Simulation summary

DFT-r2SCAN predicts that hexagonal Hf2TaInC2 in P6_3/mmc, No. 194 has a colour CIELAB (L*) of 79, a colour CIELAB (a*) of -2, a colour CIELAB (b*) of 6 and a colour CIELAB (C*) of 7.

DFT-r2SCAN gives tetragonal Ta5MnRu4 in P4/mmm, No. 123 a plasma frequency of 4.35 eV, a rms Fermi velocity of 3.77 ×10⁵ m/s, a resistivity times mean free path of 11.5 ×10⁻¹⁶ Ω m², a lowest plasma frequency of 3.27 eV, a highest plasma frequency of 4.81 eV and a resistivity times mean free path along best axis of 9.86 ×10⁻¹⁶ Ω m².

DFT-r2SCAN gives rhombohedral CaBi2ZrO6 in R3, No. 146 (pressure: 3 GPa) a lowest optical phonon at the zone centre (negative if imaginary) of 76.98 cm⁻¹, a mean electronic relative permittivity of 5.251, a long-wavelength refractive index (mean over directions) of 2.291 and a birefringence (extraordinary less ordinary index) of -0.074.

DFT-r2SCAN predicts that cubic CuAg7 in Fm-3m, No. 225 (+1% (100) biaxial strain) has a density of 10.09 g/cm³, a mean distance to the nearest neighbour of 2.842 Å, a shortest distance from Ag to its first shell of neighbours of 2.842 Å, a longest distance from Ag to its first shell of neighbours of 2.895 Å and a strain normal to the (100) plane of -0.844 %.

a photodiode's simulation (drift-diffusion, with HSE06's gap and AMSET on r2SCAN's bands) gives irarsite (IrAsS) in P2_13, No. 198 a bandwidth-efficiency product of 0.00 GHz and a quantum efficiency at 670 nm of 0.00 %.

DFT-r2SCAN predicts that L21 Cu2TiAl has an absorption of a small sphere in water (400 to 700 nm) of 16 μm²/μm³ and an absorption of a small sphere in water (700 to 1350 nm) of 6.7 μm²/μm³.

DFT-r2SCAN gives sodium in an interstitial position (Na_i) in a-Nb2O5 (site average) (remark: the same calculation in HSE06 failed its lab check; a learned potential made the glass) a transition level above valence band (+1/0) of 3.11 eV.

DFT-r2SCAN predicts that monoclinic Hf6CN5 in C2/m, No. 12 has a states at the Fermi level of 0.25 per eV per atom.

DFT-r2SCAN predicts that rhombohedral Zr2Ir3Sn2 in R3m, No. 160 has a plasma frequency of 1.86 eV, a rms Fermi velocity of 2.29 ×10⁵ m/s, a resistivity times mean free path of 34.3 ×10⁻¹⁶ Ω m², a lowest plasma frequency of 1.85 eV, a highest plasma frequency of 1.87 eV and a resistivity times mean free path along best axis of 34.1 ×10⁻¹⁶ Ω m².

DFT-HSE06 gives the tetragonal Sr4Bi2O (001) surface in I4/mmm, No. 139 (terminated by Sr over Bi, from the bulk band edges) a surface electron affinity of 2.5 eV.

DFT-r2SCAN predicts that tetragonal MnPt5Zn4 in P4/mmm, No. 123 has a states at the Fermi level per eV per atom of its element (Mn 3d) of 0.21, a states at the Fermi level per eV per atom of its element (Pt 5d) of 0.18 and a states at the Fermi level per eV per atom of its element (Zn 3d) of 0.009.

DFT-r2SCAN gives rhombohedral Ti2Cr3Fe in R-3m, No. 166 a plasma frequency of 3.81 eV, a rms Fermi velocity of 3.61 ×10⁵ m/s, a resistivity times mean free path of 12.9 ×10⁻¹⁶ Ω m², a lowest plasma frequency of 3.40 eV, a highest plasma frequency of 4.01 eV and a resistivity times mean free path along best axis of 11.8 ×10⁻¹⁶ Ω m².